Simulation summary

compound  symmetry  theory  result
rhombohedral Na2BiInBr6  R3  r2SCAN+rVV10  ab-plane effective electron mass 1.5 m_0; me* along c 1.4 m_0
C2H6O2  P212121  r2SCAN+rVV10  me* along c 1.1 m_0; electron effective mass along the a axis 1.6 m_0; b-axis electron effective mass 2.1 m_0
monoclinic Na2CdHfO4  P2/m  DFT (r2SCAN)  electron effective mass at 4° from the a axis 0.33 m_0; b-axis electron effective mass 0.36 m_0; electron effective mass at 4° from the normal to the ab plane 0.52 m_0
C8H12N6O6  P21/c  r2SCAN+rVV10  electron effective mass along the a axis 1.8 m_0; me* (⊥ ab) 27 m_0
tetragonal Mn3In4Cl10  I4/mmm  r2SCAN+U+rVV10  ab-plane effective electron mass 0.41 m_0; me* along c 20 m_0
triclinic Tl2AsHS4  P1  r2SCAN+rVV10  electron mass 15° off the [110] direction 0.70 m_0; electron mass 12° off the [1−1−1] direction 0.76 m_0; electron mass 20° off the [101] direction 1.3 m_0
SmMnSbO  P4/nmm  DFT (r2SCAN)  ab-plane effective electron mass 2.3 m_0; me* along c 2.9 m_0
monoclinic Na5AcO4  C2/m  DFT (r2SCAN)  b-axis electron effective mass 0.35 m_0; electron m* at 17° relative to the c axis 0.38 m_0; effective electron mass at 17° to the a* axis 0.41 m_0
triclinic NaTcCl4  P-1  r2SCAN+rVV10  effective electron mass at 9° to the a* axis 5.8 m_0; electron m* at 16° relative to the c axis 8.8 m_0; effective electron mass along a direction 8° from [010] 32 m_0
LiMgCoF6  P42nm  r2SCAN+U  ab-plane effective electron mass 48 m_0
RbUI6  C2/m  r2SCAN+rVV10  electron effective mass at 7° from the a axis 1.8 m_0; electron effective mass at 7° from the normal to the ab plane 7.5 m_0
triclinic C15H18O4S  P-1  r2SCAN+rVV10  effective electron mass along a direction 7° from [010] 15 m_0; effective electron mass at 6° to the a* axis 35 m_0; electron effective mass at 8° from the normal to the ab plane 47 m_0
RbLiB2Cl8  R-3  DFT (r2SCAN)  ab-plane effective electron mass 1.3 m_0; me* along c 9.1 m_0
orthorhombic ZnWO3F2  Cmcm  DFT (r2SCAN)  electron effective mass along the a axis 0.63 m_0; b-axis electron effective mass 2.8 m_0; me* along c 4.2 m_0
monoclinic Tl2HfSb2O6  C2/m  r2SCAN+rVV10  b-axis electron effective mass 0.19 m_0; electron effective mass at 6° from the a axis 0.62 m_0; electron effective mass at 6° from the normal to the ab plane 1.0 m_0
monoclinic C12H10Cl2N2S2  P21/c  r2SCAN+rVV10  effective electron mass at 2° to the a* axis 2.0 m_0; b-axis electron effective mass 2.6 m_0; electron m* at 2° relative to the c axis 18 m_0
monoclinic LiAm(CN2)2  P21/m  DFT (r2SCAN)  electron effective mass at 21° from the a axis 4.3 m_0; conduction-band effective mass along the [101] axis 5.5 m_0; b-axis electron effective mass 15 m_0
triclinic C12H18  P-1  r2SCAN+rVV10  electron mass 20° off the [1−10] direction 1.5 m_0; effective electron mass at 28° to the a* axis 2.4 m_0; electron mass 16° off the [10−1] direction 3.3 m_0
Tl2AgAl3F12  R-3m  DFT (r2SCAN)  ab-plane effective electron mass 1.1 m_0; me* along c 2.4 m_0
monoclinic C12H12N2S2  P21/c  r2SCAN+rVV10  b-axis electron effective mass 1.9 m_0; electron effective mass along the a axis 2.3 m_0; me* (⊥ ab) 45 m_0
tetragonal K2CoH5  P4/mmm  DFT (r2SCAN)  me* along c 0.27 m_0
triclinic Mg2MnNbO6  P1  r2SCAN+U  electron mass 5° off the [101] direction 6.0 m_0; electron mass 7° off the [10−1] direction 8.4 m_0
triclinic C12H12Cl4N2O2U  P-1  r2SCAN+rVV10  electron mass 24° off the [10−1] direction 31 m_0
KCaAlH6  P312  DFT (r2SCAN)  ab-plane effective electron mass 0.78 m_0; me* along c 0.37 m_0
orthorhombic dibarium diphosphate  Amm2  DFT (r2SCAN)  electron effective mass along the a axis 0.65 m_0; b-axis electron effective mass 0.65 m_0; me* along c 0.77 m_0
triclinic Zn7Mo6O24  P-1  r2SCAN+U  effective electron mass at 24° to the a* axis 4.6 m_0; electron mass 15° off the [11−1] direction 8.4 m_0; electron effective mass m* along a direction tilted 13° from the reciprocal axis b* 26 m_0
tetragonal Sr2TeF2  I4/mmm  DFT (r2SCAN)  ab-plane effective electron mass 0.87 m_0; me* along c 3.2 m_0
CdFe3(CO3)4  P1  r2SCAN+U  electron mass 12° off the [11−1] direction 0.68 m_0; electron mass 6° off the [1−10] direction 0.71 m_0; electron mass 3° off the [111] direction 2.1 m_0
Tl2PbBr4  Pbam  r2SCAN+rVV10  me* along c 0.33 m_0; electron effective mass along the a axis 0.69 m_0; b-axis electron effective mass 2.1 m_0
monoclinic C12H19N3O4  Pc  r2SCAN+rVV10  electron effective mass at 7° from the normal to the ab plane 5.7 m_0; electron effective mass at 7° from the a axis 22 m_0
orthorhombic InGaP2S8  P222  r2SCAN+rVV10  b-axis electron effective mass 1.8 m_0; me* along c 7.9 m_0; electron effective mass along the a axis 35 m_0
monoclinic Li3FeO2F2  P2/c  r2SCAN+U  me* along c 2.5 m_0